Crystal	Symmetry	Method	Remark	Result
(0 0 1)-oriented FeIr₂Ga₂Al surface	P4/nmm	r²SCAN	on (001), nearest to Ga	r2SCAN H₂(g) dissociative chemisorption barrier 0.06 eV; DFT-r2SCAN transition-state energy for bond cleavage in H₂ 0.06 eV
(1 1 2)-oriented UMoSi surface	Pnma	r²SCAN	on (112), with the saddle 0.66 eV below the gas	r2SCAN H₂(g) dissociative chemisorption barrier 0 eV